First-principles data

At the DD-r2SCANH level, Au substituting for Si in akimotoite (MgSiO3) in R-3 (12.5% Au) shows a computed ε(lowest unoccupied) − ε(highest occupied) of 4.146 eV, a net spin magnetisation per cell of 1 μ_B and a maximum site-projected spin moment of 0.413 μ_B. At the r²SCAN level, a neutral Ca self-interstitial (Ca_i) in Ca6FNSn2 in Fm-3m (30-atom simulation cell) (remark: doubtful: the moment doesn't fit the electron count, so bands are partly filled on this k-mesh) shows a computed ε(lowest unoccupied) − ε(highest occupied) of 0.000 eV. At the PBEsol level, InLaPd6 in P4/mmm shows a computed ε(lowest unoccupied) − ε(highest occupied) of 0.000 eV. According to PBE0, stannite CdCu2GeTe4 has a computed ε(lowest unoccupied) − ε(highest occupied) of 1.228 eV. According to PBE0, Br substituting for O (site 3 of 5) in K2MgH4Cr2O10 in P-1 (1 in 20) has a computed ε(lowest unoccupied) − ε(highest occupied) of 3.297 eV, a net spin magnetisation per cell of 1 μ_B and a maximum site-projected spin moment of 0.803 μ_B. At the CAM-B3LYP level, Mg2Ac4Ni2O11N in P4/mmm (middle pair) (remark: doubtful: the cell's symmetry or starting geometry may have kept it from a lower structure) shows a computed ε(lowest unoccupied) − ε(highest occupied) of 2.570 eV. At the HSE06 level, a substitutional Ti impurity at the P site (TiP) in BaMnP2S8 in P-3 (1 of 6 replaced) shows a computed ε(lowest unoccupied) − ε(highest occupied) of 0.000 eV, a net spin magnetisation per cell of 8 μ_B and a maximum site-projected spin moment of 3.586 μ_B. At the r2SCAN+rVV10 level, a neutral vanadium vacancy (Vac_V) in F7Na2NiV in Imma (44-atom simulation cell) (remark: not the ground state) shows a computed ε(lowest unoccupied) − ε(highest occupied) of 0.175 eV. At the r2SCAN+D3(BJ) level, a neutral Ga vacancy (VGa) (next to 1 N) in Ga3NP2 in Imm2 (30-atom simulation cell) shows a computed ε(lowest unoccupied) − ε(highest occupied) of 0.000 eV. At the r²SCAN level, a substitutional Pb impurity at the vanadium site (Pb_V) in vanadium mononitride (VN) in I41md (1 of 18 replaced) shows a computed ε(lowest unoccupied) − ε(highest occupied) of 0.000 eV. At the HSE06 level, Rh substituting for Pb in galena (PbS) in Fm-3m (1 in 16) shows a computed ε(lowest unoccupied) − ε(highest occupied) of 0.000 eV. According to N12, SnGe8Si3 in Cm has a computed ε(lowest unoccupied) − ε(highest occupied) of 0.030 eV. At the HSE06 level, a neutral Al vacancy (Vac_Al) (site 2 of 2) in Al4O7V in Cmcm (48-atom simulation cell) shows a computed ε(lowest unoccupied) − ε(highest occupied) of 2.328 eV, a net spin magnetisation per cell of 9 μ_B and a maximum site-projected spin moment of 2.411 μ_B. According to rVV10, neutral Se on the Al site (SeAl) in AlCrSe3 in Cmc21 (30-atom simulation cell) (remark: doubtful: the moment doesn't fit the electron count, so bands are partly filled on this k-mesh) has a computed ε(lowest unoccupied) − ε(highest occupied) of 0.000 eV. At the HSE06 level, a substitutional Al impurity at the Si site (AlSi) (site 4 of 4) in C7Si4Ti3 in R3m (doped with 25% aluminum) shows a computed ε(lowest unoccupied) − ε(highest occupied) of 0.000 eV. At the r2SCAN0 level, a substitutional F impurity at the O site (FO) in BaH4O4P2 in Ccce (1 of 16 replaced) shows a computed ε(lowest unoccupied) − ε(highest occupied) of 4.123 eV, a net spin magnetisation per cell of 1 μ_B and a maximum site-projected spin moment of 0.156 μ_B. At the r²SCAN level, a substitutional Ge impurity at the Ga site (GeGa) (next to 2 As and 2 P) in As3Ga3InP in Amm2 (1 of 12 replaced) shows a computed ε(lowest unoccupied) − ε(highest occupied) of 0.000 eV. According to PBEsol, a substitutional Br impurity at the Si site (BrSi) in C40 tungsten silicide (1 of 18 replaced) has a computed ε(lowest unoccupied) − ε(highest occupied) of 0.000 eV. At the HSE06 level, a neutral As vacancy (VAs) (site 4 of 4) in AlAs2Ga2Sb in Pm (24-atom simulation cell) shows a computed ε(lowest unoccupied) − ε(highest occupied) of 0.000 eV. At the SOGGA level, a neutral O vacancy (VO) (site 2 of 3) in Fe2K2O5Rb4 in Cm (26-atom simulation cell) shows a computed ε(lowest unoccupied) − ε(highest occupied) of 0.063 eV. At the PBEsol level, a neutral Se-on-Te antisite (next to 1 Cd and 3 Hg) in Cd2Hg3Se2Te3 in Cm (30-atom cell) shows a computed ε(lowest unoccupied) − ε(highest occupied) of 0.000 eV. At the HSE06 level, Se on a lattice site (SeGe) in hexagonal-diamond germanium in P63/mmc (1 of 48 replaced) shows a computed ε(lowest unoccupied) − ε(highest occupied) of 0.000 eV. According to BEEF-vdW, a substitutional Tl impurity at the Cd site (TlCd) in Ag2CdSe2SiTe2 in C2 (1 of 4 replaced) has a computed ε(lowest unoccupied) − ε(highest occupied) of 0.000 eV. At the r²SCAN level, FeNi2O6Rh in R3 shows a computed ε(lowest unoccupied) − ε(highest occupied) of 0.022 eV. According to r²SCAN, a substitutional Zn impurity at the Ga site (ZnGa) (site 2 of 2) in As4Ga2In3Sb in R3m (1 of 8 replaced) (remark: doubtful: the moment doesn't fit the electron count, so bands are partly filled on this k-mesh) has a computed ε(lowest unoccupied) − ε(highest occupied) of 0.000 eV. At the PBEsol level, a neutral Ga vacancy (VGa) (site 4 of 5) in AlAs2Ga7Sb6 in Cm (32-atom simulation cell) shows a computed ε(lowest unoccupied) − ε(highest occupied) of 0.000 eV. At the HSE06 level, a substitutional Ru impurity at the Ni site (RuNi) in barium nickel trioxide (BaNiO3) in P63mc (1 of 6 replaced) shows a computed ε(lowest unoccupied) − ε(highest occupied) of 1.165 eV, a net spin magnetisation per cell of 2 μ_B and a maximum site-projected spin moment of 1.643 μ_B. At the MS0 level, a substitutional P impurity at the Sb site (PSb) (site 2 of 3) in As5Ga2In6Sb3 in Cm (1 of 6 replaced) shows a computed ε(lowest unoccupied) − ε(highest occupied) of 0.000 eV. According to PBE0-1/3, a neutral Cu vacancy (VCu) in CuLiO4Sr2 in P4/mmm (32-atom simulation cell) has a computed ε(lowest unoccupied) − ε(highest occupied) of 2.098 eV, a net spin magnetisation per cell of 3 μ_B and a maximum site-projected spin moment of 0.599 μ_B. At the HISS level, a neutral H interstitial in ScVCr2O6 in R3 (40-atom cell) shows a computed ε(lowest unoccupied) − ε(highest occupied) of 1.124 eV, a net spin magnetisation per cell of 15 μ_B and a maximum site-projected spin moment of 2.596 μ_B. According to PBEsol+D3, a substitutional Te impurity at the S site (TeS) (site 2 of 3) in wurtzite-stannite Cu2GeHgS4 (1 of 16 replaced) has a computed ε(lowest unoccupied) − ε(highest occupied) of 0.160 eV. According to SOGGA, neutral Sb on the Bi site (SbBi) in BiSbSrZn in C2/m (32-atom simulation cell) has a computed ε(lowest unoccupied) − ε(highest occupied) of 0.000 eV.